Simulation summary

Task: estimate the r2SCAN result for Sc3Hf2B4N3 (space group R-3m).
Answer: cell volume V (hexagonal axes, 36 atoms) 385.2 Å³

Task: estimate the r2SCAN result for wurtz-stannite Cu2ZnSiS4.
Answer: cell volume V 286.6 Å³ and number of formula units Z 2

Task: estimate the r2SCAN result for Y2RuIrIn (space group Imm2).
Answer: cell volume V (10 atoms) 215.3 Å³

Task: estimate the PBEsol result for LuInO3 (space group R-3).
Answer: cell volume V (hexagonal axes, Z = 6) 394.9 Å³

Task: estimate the r2SCAN result for BaPt4Sn2 (space group I4/mcm).
Answer: cell volume V (Z = 4) 591.9 Å³

Q: What does SevenNet-l3i5 (machine-learned potential) give for YMn4Si2 (space group Cmmm)?
A: The cell volume V is 194.3 Å³, the number of formula units Z is 2 and the volume per atom is 13.88 Å³.

Task: estimate the r2SCAN result for Na2PbS2 (space group P-3m1).
Answer: cell volume V 121.6 Å³ and number of atoms in the cell 5

Task: estimate the PET-OMat-S (machine-learned potential) result for Ta2Si6CGe7 (space group P3m1).
Answer: cell volume V 330.1 Å³, number of atoms in the cell 16 and volume per atom 20.63 Å³

Q: What does PBEsol give for LuSF (space group P4/nmm)?
A: The cell volume V is 89.74 Å³ and the number of formula units Z is 2.

Q: What does LDA give for UCr2 (space group Imma)?
A: The cell volume V is 168.0 Å³ and the number of atoms in the cell is 12.

Task: estimate the SevenNet-0 (machine-learned potential) result for SrMnTeO6 (space group P312).
Answer: cell volume V (9 atoms) 126.3 Å³

Q: What does MACE-MPA-0 (machine-learned potential) give for Pt2AgIn (space group P4/mmm)?
A: The cell volume V (4 atoms) is 68.79 Å³.

Q: What does PBE give for Mg2SiGeO6 (space group Cm)?
A: The cell volume V (20 atoms) is 199.2 Å³.

Task: estimate the r2SCAN+U result for Sr6LaCuAl4Os4O24 (space group P1).
Answer: cell volume V (40 atoms) 456.4 Å³

Task: estimate the LDA result for CoNiCuAl3 (space group Cmcm).
Answer: cell volume V 282.8 Å³ and number of atoms in the cell 24

Task: estimate the PET-OMat-S (machine-learned potential) result for MgNaAgSnS4 (space group I-4).
Answer: cell volume V (Z = 2) 408.3 Å³ and volume per atom 25.52 Å³